First-principles data

crystal	space group	theory	remark	result
B2 MnNi	Pm-3m	MEAM (force field)	not the ground state	volume of the conventional unit cell (2 atoms) 23.36 Å³
As1 In4 P2 Sb1	Pmm2	SevenNet-l3i5 (machine-learned potential)	-	volume of the conventional unit cell (8 atoms) 237.0 Å³
Cu3 Nb2 O8	P1̄	PET-OMat-S (machine-learned potential)	not the ground state	volume of the conventional unit cell 157.5 Å³; number of atoms in the cell 13
Hf2 K1 Se6 Y1	Amm2	PET-OMat-S (machine-learned potential)	-	volume of the conventional unit cell (Z = 2) 580.3 Å³
Ba1 Hf2 O5	C2/m	SevenNet-0+D3(BJ) (machine-learned potential)	-	volume of the conventional unit cell 717.4 Å³; number of atoms in the cell 48
Hf1 O8 Si1 Sn2	P3m1	DFT (PBEsol)	-	volume of the conventional unit cell (Z = 1) 307.2 Å³
C1 Fe1 Hf1 Ru2	C2/m	DFT (PBEsol)	-	volume of the conventional unit cell (10 atoms) 124.0 Å³
Al1 C1 Ta3	Cmcm	PET-OMAD-S (machine-learned potential)	-	volume of the conventional unit cell 292.6 Å³; number of atoms in the cell 20
Zr5Ge3O	P63/mcm	DFT (r2SCAN)	-	volume of the conventional unit cell (18 atoms) 311.6 Å³
La5 O9 Y1	Cm	DFT (r2SCAN)	-	volume of the conventional unit cell 479.1 Å³; number of atoms in the cell 30
Cd2 Ge1 S8 Si1 Zn2	C2/m	DFT (PBE)	-	volume of the conventional unit cell 570.7 Å³; number of atoms in the cell 28
I7 La3 Te1	P3m1	r2SCAN+rVV10	-	volume of the conventional unit cell (11 atoms) 505.7 Å³
B2 C4 Ni3 Tm2	Cmmm	DFT (PBE)	-	volume of the conventional unit cell (Z = 2) 211.2 Å³; volume per atom 9.600 Å³
Pd1 Pt5	C2/m	PET-OMat-S (machine-learned potential)	-	volume of the conventional unit cell (12 atoms) 186.5 Å³; volume per atom 15.54 Å³
Mn1 P1	Cmcm	DFT (PBEsol)	-	volume of the conventional unit cell (8 atoms) 89.08 Å³
Pd1 Sb3 Ta2	P4̄m2	DFT (r2SCAN)	-	volume of the conventional unit cell 122.0 Å³; number of atoms in the cell 6; volume per atom 20.34 Å³
Eu1 P2 Zn2	P3̄m1	AM05	-	volume of the conventional unit cell (5 atoms) 94.05 Å³
Cl4 In1 Mn1 Rb1	P2₁/m	r2SCAN+U+rVV10	-	volume of the conventional unit cell 411.2 Å³; number of atoms in the cell 14
LaRhGe	P63/mmc	DFT (PBEsol)	-	volume of the conventional unit cell (6 atoms) 129.7 Å³
Bi1 Cu1 Sr1	P6₃/mmc	DFT (r2SCAN)	-	volume of the conventional unit cell 166.2 Å³; number of atoms in the cell 6; volume per atom 27.70 Å³
B2 GaRu	-	MACE-MPA-0 (machine-learned potential)	-	volume of the conventional unit cell (Z = 1) 28.04 Å³
Ag1 Te2 Y1	R3̄m	DFT (r2SCAN)	-	volume of the conventional unit cell (hexagonal axes, 12 atoms) 352.1 Å³; volume per atom 29.34 Å³
Ca2 In1 Pt3 Si4	P4̄m2	DFT (r2SCAN)	-	volume of the conventional unit cell (10 atoms) 182.6 Å³
Al3NPAs	Imm2	vdW-DF-C09	-	volume of the conventional unit cell (Z = 2) 209.6 Å³
K2 Pb1 Sb2 Sn1	P3m1	DFT (r2SCAN)	-	volume of the conventional unit cell 225.2 Å³; number of atoms in the cell 6; volume per atom 37.54 Å³
F5 Mo2 Na1 O4	C2	HSE06+D3	-	volume of the conventional unit cell (Z = 2) 404.6 Å³
Ni2BeSi2P	R3m	DFT (r2SCAN)	-	volume of the conventional unit cell (hexagonal axes) 219.2 Å³; number of atoms in the cell 18; volume per atom 12.18 Å³
Cl6 Rb2 Sn1	P3̄m1	DFT-LDA	-	volume of the conventional unit cell 234.0 Å³; number of formula units Z 1
VCl2	Pnnm	DFT (r2SCAN)	-	volume of the conventional unit cell 125.2 Å³; number of formula units Z 2
ScCoIr2B2	Cccm	HSE03	-	volume of the conventional unit cell (24 atoms) 286.3 Å³
Hg4 Pb1 Se5	Imm2	DFT (r2SCAN)	-	volume of the conventional unit cell 626.9 Å³; number of atoms in the cell 20
Cl4 Cu1 Li3	R3m	PET-MAD-S 1.6+D3(BJ) (machine-learned potential)	-	volume of the conventional unit cell (hexagonal axes) 468.3 Å³; number of atoms in the cell 24